First-principles data

compound & space group & functional & remark & result \\
\hline
trigonal Mg$_{3}$AgZn$_{8}$ & P3m1, no. 156 & r²SCAN & - & cell volume 188.6 Å³; number of atoms in the cell 12 \\
MoPd2Ir & Cmcm & GGA-PBEsol & - & cell volume 231.5 Å³; number of atoms in the cell 16 \\
orthorhombic Pd$_{3}$PtS$_{4}$ & Fmmm, no. 69 & GGA-PBEsol & - & cell volume (Z = 4) 587.5 Å³ \\
rhombohedral Hf$_{2}$Nb$_{2}$VC$_{5}$ & R3m, no. 160 & PET-MAD-S 1.6 (machine-learned potential) & - & cell volume (hexagonal axes) 338.0 Å³; number of formula units Z 3 \\
rhombohedral NbNi$_{3}$ & R$\bar{3}$m, no. 166 & GGA-PBEsol & - & cell volume (hexagonal axes, Z = 9) 429.5 Å³ \\
monoclinic Ru$_{6}$CuIr$_{2}$Co$_{6}$ & Cm, no. 8 & GGA-PBEsol & not the ground state & cell volume (Z = 2) 366.7 Å³; volume per atom 12.22 Å³ \\
orthorhombic Cs$_{2}$Pt$_{3}$Se$_{4}$ & Fmmm, no. 69 & GGA-PBE & - & cell volume (Z = 4) 1133 Å³ \\
rhombohedral Ba$_{2}$Pb(OH)$_{6}$ & R$\bar{3}$, no. 148 & r2SCAN+rVV10 & - & cell volume (hexagonal axes, Z = 3) 542.2 Å³ \\
hexagonal Sc$_{4}$Mn$_{3}$Fe$_{5}$ & P6$_{3}$/mmc, no. 194 & GGA-PBE & - & cell volume 335.0 Å³; number of formula units Z 2 \\
orthorhombic IrO$_{2}$Cl & Cmcm, no. 63 & r²SCAN & - & cell volume 273.6 Å³; number of atoms in the cell 16; volume per atom 17.10 Å³ \\
trigonal Pd$_{2}$InSe$_{3}$ & P$\bar{3}$m1, no. 164 & r2SCAN+rVV10 & - & cell volume 248.4 Å³; number of formula units Z 2 \\
Nb$_{2}$SnC MAX phase & - & LAK & - & cell volume 131.6 Å³; number of atoms in the cell 8 \\
tetragonal BaMoO$_{4}$ & - & r²SCAN & - & cell volume 402.2 Å³; number of formula units Z 4 \\
cubic Pd$_{7}$Te & Fm$\bar{3}$m, no. 225 & vdW-DF3-opt1 & - & cell volume (Z = 4) 500.3 Å³; volume per atom 15.63 Å³ \\
Ag3Sn & P63/mmc & WC & - & cell volume 149.0 Å³; number of atoms in the cell 8; volume per atom 18.63 Å³ \\
monoclinic CdZn$_{5}$STe$_{3}$Se$_{2}$ & Cm, no. 8 & PET-OMAD-S (machine-learned potential) & - & cell volume (Z = 2) 609.5 Å³ \\
rhombohedral Cs$_{2}$HgS$_{2}$O$_{6}$ & R$\bar{3}$m, no. 166 & revPBE & doubtful: it relaxed to a cell whose proportions differ from the given one's by over 8% & cell volume (hexagonal axes, 33 atoms) 707.6 Å³ \\
monoclinic NaTlCe$_{2}$Te$_{4}$ & P2/m, no. 10 & r2SCAN+rVV10 & - & cell volume 283.4 Å³; number of formula units Z 1 \\
tetragonal WV$_{2}$Cr & P4mm, no. 99 & r²SCAN & - & cell volume (4 atoms) 53.52 Å³ \\
orthorhombic Sr$_{2}$RuRhFe$_{2}$Si$_{4}$ & C222, no. 21 & HSE & - & cell volume 351.7 Å³; number of atoms in the cell 20 \\
trigonal BaLuPd$_{2}$Ga$_{2}$ & P$\bar{3}$m1, no. 164 & GGA-PBEsol & - & cell volume 132.9 Å³; number of formula units Z 1; volume per atom 22.15 Å³ \\
monoclinic Mn$_{2}$CoNi & C2/m, no. 12 & MEAM (force field) & - & cell volume (Z = 4) 185.4 Å³ \\
B1 YSb & - & r2SCAN+rVV10 & - & cell volume (Z = 4) 236.5 Å³ \\
cubic ZnSeO$_{4}$ & F$\bar{4}$3m, no. 216 & r²SCAN & - & cell volume (24 atoms) 542.2 Å³ \\
monoclinic HfTiNbVN$_{4}$ & P2/m, no. 10 & GGA-PBEsol & - & cell volume (Z = 1) 80.19 Å³ \\
cubic CrP & Fm$\bar{3}$m, no. 225 & GGA-PBE & - & cell volume (Z = 4) 117.1 Å³ \\
Mg2Ta2O7 & C2/m & PET-MAD-S 1.6 (machine-learned potential) & - & cell volume 298.5 Å³; number of atoms in the cell 22; volume per atom 13.57 Å³ \\
hexagonal YAgPb & P$\bar{6}$2m, no. 189 & PET-MAD-S 1.6 (machine-learned potential) & - & cell volume 221.3 Å³; number of formula units Z 3 \\
rhombohedral Bi$_{2}$SeS$_{2}$ & R3m, no. 160 & r2SCAN+rVV10 & - & cell volume (hexagonal axes) 406.1 Å³; number of formula units Z 3 \\
NaGe6As6 & C2/m & r2SCAN+rVV10 & - & cell volume 610.0 Å³; number of formula units Z 2 \\
tetragonal ZrGaNi$_{6}$ & P4/mmm, no. 123 & MACE-MPA-0 (machine-learned potential) & - & cell volume 99.68 Å³; number of formula units Z 1 \\
half-Heusler TiPtGe & F$\bar{4}$3m, no. 216 & r²SCAN & - & cell volume 210.6 Å³; number of atoms in the cell 12; volume per atom 17.55 Å³ \\